Calculated properties

W2Mn3Si (space group P63/mmc) by r²SCAN -> unscreened intraband plasma energy 1.97 eV, minimum unscreened plasma energy over polarizations 1.82 eV, ħω of the lowest plasmon 23.43 eV, solar absorptivity of the opaque material 40 %, daylight transmittance of a 10 nm film 17 %, hyperbolic window width 0.00 eV
hexagonal ZrCuAu (space group P-6m2, hexagonal) by r²SCAN -> unscreened intraband plasma energy 4.93 eV, minimum unscreened plasma energy over polarizations 4.55 eV, ħω of the lowest plasmon 12.24 eV, quasi-static Q_LSPR (−ε1/ε2) at 633 nm 0.30, solar absorptivity of the opaque material 37 %, daylight transmittance of a 10 nm film 23 %
trigonal TaV3C2As2 (space group P3m1, trigonal) by r²SCAN -> unscreened intraband plasma energy 4.02 eV, minimum unscreened plasma energy over polarizations 3.84 eV, ħω of the lowest plasmon 21.78 eV, quasi-static Q_LSPR (−ε1/ε2) at 633 nm 0.03, solar absorptivity of the opaque material 43 %, daylight transmittance of a 10 nm film 25 %
orthorhombic Zr3BP (space group Cmcm, orthorhombic) by r²SCAN -> unscreened intraband plasma energy 3.16 eV, minimum unscreened plasma energy over polarizations 2.51 eV, ħω of the lowest plasmon 18.24 eV, solar absorptivity of the opaque material 50 %, daylight transmittance of a 10 nm film 25 %, hyperbolic window width 0.00 eV
Ag4ZnGa7 (space group P-3m1) by r²SCAN -> unscreened intraband plasma energy 7.50 eV, minimum unscreened plasma energy over polarizations 5.66 eV, ħω of the lowest plasmon 12.17 eV, quasi-static Q_LSPR (−ε1/ε2) at 633 nm 1.2, solar absorptivity of the opaque material 17 %, daylight transmittance of a 10 nm film 15 %
hexagonal YHf3 (space group P63/mmc, hexagonal) by r²SCAN -> unscreened intraband plasma energy 3.29 eV, minimum unscreened plasma energy over polarizations 2.80 eV, ħω of the lowest plasmon 15.96 eV, solar absorptivity of the opaque material 42 %, daylight transmittance of a 10 nm film 22 %, hyperbolic window width 0.00 eV
orthorhombic La2Ir2Al (space group Cmce, orthorhombic) by r²SCAN -> unscreened intraband plasma energy 3.27 eV, minimum unscreened plasma energy over polarizations 2.73 eV, ħω of the lowest plasmon 12.92 eV, solar absorptivity of the opaque material 45 %, daylight transmittance of a 10 nm film 24 %, hyperbolic window width 0.00 eV
tetragonal MgRh2Sn2 (space group P4/mbm, tetragonal) by r²SCAN -> unscreened intraband plasma energy 3.49 eV, minimum unscreened plasma energy over polarizations 3.17 eV, ħω of the lowest plasmon 11.22 eV, solar absorptivity of the opaque material 47 %, daylight transmittance of a 10 nm film 29 %, hyperbolic window width 0.00 eV
hexagonal Zr6SiBi2 (space group P-62m, hexagonal) by r²SCAN -> unscreened intraband plasma energy 1.80 eV, minimum unscreened plasma energy over polarizations 1.75 eV, ħω of the lowest plasmon 16.70 eV, quasi-static Q_LSPR (−ε1/ε2) at 633 nm 0.16, solar absorptivity of the opaque material 46 %, daylight transmittance of a 10 nm film 30 %
hcp Dy (space group P63/mmc) by r²SCAN -> unscreened intraband plasma energy 3.31 eV, minimum unscreened plasma energy over polarizations 3.10 eV, ħω of the lowest plasmon 7.50 eV, solar absorptivity of the opaque material 44 %, daylight transmittance of a 10 nm film 24 %, hyperbolic window width 0.00 eV
tetragonal Ca2Ir4GaP3 (space group P-4m2, tetragonal) by r²SCAN -> unscreened intraband plasma energy 3.48 eV, minimum unscreened plasma energy over polarizations 2.02 eV, ħω of the lowest plasmon 19.76 eV, quasi-static Q_LSPR (−ε1/ε2) at 633 nm 0.17, solar absorptivity of the opaque material 44 %, daylight transmittance of a 10 nm film 31 %
orthorhombic Sr2AgSn3 (space group Pmm2, orthorhombic) by r²SCAN -> unscreened intraband plasma energy 2.89 eV, minimum unscreened plasma energy over polarizations 2.16 eV, ħω of the lowest plasmon 11.08 eV, solar absorptivity of the opaque material 53 %, daylight transmittance of a 10 nm film 24 %, hyperbolic window width 0.00 eV
orthorhombic Sc2Pd3Si2 (space group Pbam, orthorhombic) by r²SCAN -> unscreened intraband plasma energy 2.49 eV, minimum unscreened plasma energy over polarizations 1.93 eV, ħω of the lowest plasmon 14.80 eV, solar absorptivity of the opaque material 47 %, daylight transmittance of a 10 nm film 26 %, hyperbolic window width 0.00 eV
monoclinic NiPd2Sn4 (space group C2/m, monoclinic) by r²SCAN -> unscreened intraband plasma energy 5.55 eV, minimum unscreened plasma energy over polarizations 4.29 eV, ħω of the lowest plasmon 14.63 eV, quasi-static Q_LSPR (−ε1/ε2) at 633 nm 0.13, solar absorptivity of the opaque material 33 %, daylight transmittance of a 10 nm film 18 %
hexagonal Ti2Fe3Si (space group P63/mmc, hexagonal) by r²SCAN -> unscreened intraband plasma energy 2.72 eV, minimum unscreened plasma energy over polarizations 2.17 eV, ħω of the lowest plasmon 19.08 eV, solar absorptivity of the opaque material 39 %, daylight transmittance of a 10 nm film 17 %, hyperbolic window width 0.00 eV
rhombohedral La3Y3MgS8 (space group R-3m, rhombohedral) by r²SCAN -> unscreened intraband plasma energy 4.17 eV, ħω of the lowest plasmon 1.92 eV, spectral width of the transmission window above the plasmon 0.00 eV, solar absorptivity of the opaque material 57 %, daylight transmittance of a 10 nm film 80 %, hyperbolic window width 0.00 eV